Boltzmann equation in PET-OMat, on a structure that the potential relaxed and DFT didn't gives rhombohedral GdRbO2 [R-3m, No. 166] (temperature: 300) a wave-like tunneling fraction of κL at 300 K from the Boltzmann transport equation with a machine learning potential of 3.46 %, a fractional four-phonon scattering rate Γ4/Γ_tot of heat-carrying phonons at 300 K from the Boltzmann transport equation (BTE) using an ML interatomic potential of 16.1 %, a MFP below which phonons contribute 50% of κ_lat at 300 K (ML potential, BTE) of 13.0 nm, a MLIP lattice thermal conductivity in the a direction at 300 K from the phonon BTE of 5.71 W/m·K, a bb component of the lattice thermal conductivity tensor at 300 K (BTE with MLIP force constants) of 5.71 W/m·K and a lattice thermal conductivity along the c axis at 300 K (BTE, MLIP) of 2.90 W/m·K.